r²SCAN+rVV10 run on In5Sn6 (space group C2/m) finished: total spin moment = 0.00 μB/formula unit
r²SCAN+U run on Cu3MoO6 (space group P1) finished: net magnetic moment = 0.00 μB/formula unit
DFT (r2SCAN) run on Mg2CdF6 (space group P-31m) finished: magnetic moment = 0.00 μB/formula unit
DFT (r2SCAN) run on Cu4In3SnZr4 (space group P-43m) finished: magnetic moment = 0.00 μB per formula unit
hybrid DFT (HSE06) run on lanthanum cobalt manganite (space group Fm-3m) finished: total magnetic moment = 4.0 μB per formula unit
DFT (LDA) run on CdCrGa2Rh4 (space group P4/mmm) finished: total magnetic moment = 0.00 μB per formula unit
DFT-PBE run on Fe4LaSi4Ti (space group C2/m) (remark: doubtful) finished: magnetic moment per formula unit = 0.48 μB
DFT (r2SCAN) run on B4Co4Y (space group P4_2/nmc) finished: net moment = 0.00 μB/formula unit
hybrid DFT (HSE06) run on Mg2O3Zn (space group Immm) finished: net moment per formula unit = 0.00 μB
DFT (r2SCAN) run on As2SSc3 (space group Immm) finished: net magnetic moment = 0.00 μB/formula unit
DFT (r2SCAN) run on Bi10Te3 (space group R-3m) finished: magnetic moment = 0.00 μB per formula unit
DFT (r2SCAN) run on In2La2Sn (space group Cmcm) finished: net magnetic moment = 0.41 μB per formula unit
r²SCAN+rVV10 run on CaSc2HfTe6 (space group C2/m) finished: total spin moment = 0.00 μB/formula unit
r²SCAN+rVV10 run on BiCoRh (space group F-43m) finished: net magnetisation per formula unit = 2.23 Bohr magnetons
DFT (r2SCAN) run on Cu2HfIn (space group Fm-3m) finished: total magnetic moment = 0.00 μB/formula unit
r²SCAN+U+rVV10 run on Cl5CuFe (space group P-1) finished: total spin moment = 0.00 μB/formula unit